DFT results

Bi2 La1 Mg2(11-21) surface in P-3m1 by r2SCAN+rVV10 -> surface energy 0.59 J/m²
Ga3 N2 P1(11-20) surface in P3m1, 6.8 Å slab by r2SCAN -> surface energy 0.76 J/m²
C1 S6 Si1 Tl4(-1 1 1) surface in P-1 by r2SCAN+rVV10 -> surface energy 0.27 J/m²
Dy2 Hg3(1 1 0) surface in I4/mmm by r2SCAN -> surface energy 0.77 J/m²
Se4 Sn1 Y2(1 0 0) surface in C2/m, top layer a half-occupied layer of Sn, then Se by r2SCAN+rVV10 -> surface energy 0.20 J/m²
Al1 C3 Li1 Si2(0 1 0) surface in Cmc2$_1$ by r2SCAN -> surface energy 1.82 J/m²
Cu3 Na2 Se3(0 1 1) surface in Cmcm by r2SCAN+rVV10 -> surface energy 0.37 J/m²
K1 S8 Y5(0 0 1) surface in C2/m by r2SCAN -> surface energy 0.48 J/m²
Ga1 Ra2 S5 Sb1(0 1 0) surface in Pnma by r2SCAN+rVV10 -> surface energy 0.51 J/m²
B4 C4 Nb7(0 0 1) surface in Immm by r2SCAN -> surface energy 1.54 J/m²
Co5 Fe1 Ge3(10-12) surface in P6$_3$/mcm by r2SCAN -> surface energy 1.54 J/m²
Ba9In4 in I4/m, (001) surface, ending in Ba9In4 over Ba9In4 by r2SCAN -> surface energy 0.43 J/m²
Ga16 Pt1 Se16 Sr7 Te16(1 0 1) surface in P2 by r2SCAN -> surface energy 0.24 J/m²
Ti3Si2N6 in P-3m1, (0001) surface by r2SCAN -> surface energy 0.03 J/m²
Cr1 Ni1 Si4 Y2(0 1 6) surface in Pmmn by r2SCAN -> surface energy 1.46 J/m²
inverse perovskite Ba$_3$PbO(1 1 0) surface, top layer a half-occupied layer of Ba, then BaPbO by r2SCAN+rVV10 -> surface energy 0.64 J/m²
Cu1 Hf1 Pd1 Pt1(1 0 0) surface in I-4m2, 7.9 Å slab by PBEsol -> surface energy 2.35 J/m²
AsTeS2 in P1, (001) surface by r2SCAN+rVV10 -> surface energy 0.25 J/m²
Gd1 Na1 Nb1 O7 Ta1(0 1 1) surface in Imma by r2SCAN -> surface energy 1.18 J/m²
La2Lu3YMoSb2 in Pmm2, (001) surface by r2SCAN -> surface energy 0.61 J/m²
Hf2 Ir3 Mg1(1 0 1) surface in P4/mmm, 9.0 Å slab by PBEsol -> surface energy 2.51 J/m²
Al1 La5 Mg4(1 1 0) surface in P4/mmm, 10.9 Å slab by BEEF-vdW (remark: doubtful: it includes the strain energy of another functional's geometry) -> surface energy 0.87 J/m²
Mg8La in I4/mmm, (110) surface, 6.8 Å film by r2SCAN -> surface energy 0.78 J/m²
molybdenum phosphide(1 1 0) surface in I4$_1$md, 7.9 Å slab by BEEF-vdW (remark: doubtful: it includes the strain energy of another functional's geometry) -> surface energy 1.97 J/m²
SrSbS2I in P21/m, (110) surface, 4.2 Å film by HISS (remark: doubtful: it includes the strain energy of another functional's geometry) -> surface energy 0.14 J/m²
Ga4 N4 Ni3 S1 V12(2-1-13) surface in R3, spin-unpolarized by r2SCAN -> surface energy 2.46 J/m²
Al(H2PO4)3 in R3c, (11-20) surface by r2SCAN+rVV10 -> surface energy 0.28 J/m²
SrPd4In6 in I-42m, (001) surface, 10.0 Å film by PBEsol -> surface energy 1.12 J/m²
Bi2 Sn1 Sr2(1 1 2) surface in Immm by r2SCAN+rVV10 -> surface energy 0.59 J/m²
LaCuTeSe in P21/c, (112) surface, ending in Te (out of La2CuTeSe) over La2CuSe (out of La2CuTeSe) and Se by r2SCAN+rVV10 -> surface energy 0.81 J/m²
In5 S7(0 1 0) surface in C2/m, top layer In5 S7, then In5 S7 by r2SCAN -> surface energy 0.51 J/m²
GaAlO3 in Pna21, (010) surface, ending in 2 O over Ga by r2SCAN -> surface energy 1.58 J/m²